Calculated properties

r2SCAN+rVV10 predicts that C12H12Br4CuN2 (space group P-1, no. 2) has a spin splitting between the valence band edges of 0.64 eV and an onset of opposite-spin states above the bottom of the conduction band of 1.39 eV.
r²SCAN predicts that a BaPtAuSn2(001) slab (space group P4/nmm, no. 129) (top layer a half layer of Au, then Sn) has a direction-averaged surface stress (tensile positive) of -0.6 N/m.
r2SCAN shifted to the HSE06 gap gives NaHoS2 (space group R-3m, no. 166) (remark: 4f levels left out) a direct absorption onset at α = 1 μm⁻¹ of 4.14 eV, a theoretical onset–gap separation (E_onset − E_gap) of 0.92 eV, a direct absorption onset at α = 10 μm⁻¹ of 4.19 eV, a direct contribution to the absorption coefficient at 589 nm of 0.00 per μm and a theoretical maximum power conversion efficiency of a 0.5 μm thick solar cell from direct absorption of 0.0 %.
r²SCAN gives Mn3Au5 (space group P4/mmm, no. 123) a Mn 3d partial density of states at the Fermi level per eV per Mn atom of 0.27 and an Au 5d partial density of states at the Fermi level per eV per Au atom of 0.056.